formula; space group; theory; result; measured
ZnWO4; P2/c; r2SCAN; "orientationally averaged clamped-ion permittivity 4.90; mean static relative permittivity εs 17.1; average polar phonon energy 67 meV; average phonon energy 47 meV"; static permittivity = 16.6
La4YN5; I4; r2SCAN; orientationally averaged clamped-ion permittivity 9.23; -